Simulation summary

formula  symmetry  system  theory  remark  surface energy [J/m²]
MgLa₂MnO₆ (11-20)  R-3  11.0 Å thick layer  r2SCAN meta-GGA  -  1.33
Mn₃Si (001)  Pmmn  terminated by 2 Mn, with Si beneath  r2SCAN meta-GGA  -  1.62
Ag₂Ga₂SeS₃ (20-1)  C2  -  r2SCAN+rVV10  -  0.57
C₁₂H₈MnN₄S₂ (110)  C2/c  terminated by 2 H (out of C₃H₂NS), with 2 C, C₂H₂, CNS, H, H, CH, C₃NS (out of C₃H₂NS) and C beneath  r2SCAN+rVV10  -  0.16
KZnAs (0001)  P6₃/mmc  -  r2SCAN+rVV10  may be polar  0.95
Zr3TiO8  P1  (11-1) surface  r2SCAN meta-GGA  -  1.18
Cs3TaTe4  Pnma  (210) surface  r2SCAN+rVV10  -  0.25
Na₄GaAl₂Si₃O₁₂I (010)  Cc  -  r2SCAN meta-GGA  may be polar  1.44
BaO₃ (201)  P-42₁m  alternative termination  r2SCAN meta-GGA  may be polar  0.68
GaAl₃N₄ (010)  Pmn2₁  -  r2SCAN meta-GGA  -  2.17
Hf₅MnSb₃ (10-10)  P6₃/mcm  -  r2SCAN meta-GGA  -  1.05
Hf₄Bi₃Te (001)  Pmmn  -  r2SCAN+rVV10  -  0.26
SrLu₂O₄ (131)  Cmcm  -  r2SCAN meta-GGA  -  1.19
Zr₂VAl₃ (01-12)  R-3m  -  DFT (PBEsol)  -  2.09
ZnBe₃Te₄ (310)  P-43m  -  r2SCAN meta-GGA  perhaps lowered by a distortion  0.60
ScTiCo₂ (110)  Fm-3m  6.4 Å thick layer  optPBE-vdW  doubtful: it includes the strain energy of another functional's geometry  1.80